DFT results

Calculations on the (10-1) surface of CmTi2O6 (No. 12) (on: anion) with DFT-r2SCAN yield an anion-site hydrogen adsorption energy ΔE_ads of -2.12 eV.